Computed values

Ta2SrBa3O9 in P-3m1, +1.2% (10-10) biaxial strain by HSE -> calculated band-gap energy 5.0 eV
ScNaCs2P2 in Ibam by r2SCAN+rVV10 -> mh* along c 0.71 m_0, a-axis hole mass mh,a 1.2 m_0, effective hole mass parallel to b 35 m_0
Zr0.5Nb0.5C in Fm-3m, random-alloy phase by r²SCAN -> volume per atom 12 Å^3/atom
CdCuAgSiS4 in I-4, for T = 300 K by r²SCAN -> wavenumber below which modes carry 50% of the heat in a polycrystal with 100 nm grains 35 cm^-1, wavenumber below which modes carry 90% of the heat in a polycrystal with 100 nm grains 74 cm^-1
SnHfO4 in I-4m2 by DSH -> calculated band-gap energy 6.2 eV
PtGeS3 in C2/m by GW (G0W0 from r2SCAN) -> calculated band-gap energy 2.2 eV
MgGaO4B in Pnma by r²SCAN -> 1D u_rms(Mg) at 298 K 0.071 Å, 1D u_rms(Ga) at 298 K 0.063 Å, 1D u_rms(B) at 298 K 0.065 Å, 1D u_rms(O) at 298 K 0.071 Å
PbGe2O6 in P-31m by HSE -> calculated minimum direct band gap 1.74 eV